DFT results

O on S's site next to a vacancy of S in 2H-MoS2 in P63/mmc was studied in hybrid DFT (HSE06), where its E_bind (> 0 is attractive) for O_S[0] + v_S[0] → (O_S–v_S)[0] equals 0.10 eV and its E_bind (> 0 is attractive) for O_S[0] + v_S[−] → (O_S–v_S)[−] equals 0.09 eV.
Within hybrid DFT (HSE06), B on Si's site next to interstitial O in β-Si3N4 in P63/m (remark: B_Si–O_i can rearrange into a lower defect; the host may rearrange around O_i(-2)) is found to have an E_bind (> 0 is attractive) for E_F = E_v + E_g/2 of -0.16 eV.
Al incorporated on the Ga sublattice adjacent to F incorporated on the O sublattice in InGaZnO4 (IGZO) in P2/m (modeled as an ordered alloy) was studied in hybrid DFT (HSE06), where its E_bind (> 0 is attractive) for Al_Ga[0] + F_O[+] → (Al_Ga–F_O)[+] equals 0.08 eV.
F incorporated on the O sublattice adjacent to Sr incorporated on the Hf sublattice in HfO2 (hafnia) in Pca21 was studied in hybrid DFT (HSE06) (remark: the host may rearrange around F_O–Sr_Hf(+2); the host may rearrange around Sr_Hf(+2)), where its E_bind (> 0 is attractive) for Fermi level at the host's own trapped hole's level equals 0.10 eV.